r2SCAN+rVV10 with HSE06 band edges predicts that a bilayer with In2Se3-tet on top of MoTe2 has an electron barrier from the lower sheet into the upper of -0.233 eV. r2SCAN+rVV10 with HSE06 band edges predicts that a bilayer with CdI2 on top of GaS has an electron barrier from the lower sheet into the upper of -0.026 eV.